black zinc diphosphide, 300 K by DFT-r2SCAN → median free path (heat carriers) 350 nm, median speed (heat carriers) 3.1 km/s, median lifetime (heat carriers) 98 ps
AgInSnS4 (space group Imma), 300 K by DFT-r2SCAN → median free path (heat carriers) 58 nm, median speed (heat carriers) 2.2 km/s, median lifetime (heat carriers) 19 ps
Sc2GeTe4 (space group C2/m), 300 K by r²SCAN+rVV10 → median free path (heat carriers) 11 nm, median speed (heat carriers) 1.8 km/s, median lifetime (heat carriers) 6.3 ps
RbZnBP2O8 (space group P-1), 600 K by DFT-r2SCAN → median free path (heat carriers) 1.9 nm, median speed (heat carriers) 2.2 km/s, median lifetime (heat carriers) 1.4 ps
MgScCrS4 (space group Imma), 300 K by DFT-r2SCAN → median free path (heat carriers) 140 nm, median speed (heat carriers) 3.4 km/s, median lifetime (heat carriers) 38 ps
YMnAlS4 (space group Imma), at 600 K by DFT-r2SCAN → median free path (heat carriers) 33 nm, median speed (heat carriers) 3.0 km/s, median lifetime (heat carriers) 9.2 ps
τ-manganese aluminum (space group P4/mmm), 300 K by DFT-r2SCAN → median free path (heat carriers) 22 nm, median speed (heat carriers) 3.3 km/s, median lifetime (heat carriers) 6.9 ps
Zn2FeAl3O8 (space group R-3m), 600 K by r²SCAN+U → median free path (heat carriers) 46 nm, median speed (heat carriers) 4.3 km/s, median lifetime (heat carriers) 9.1 ps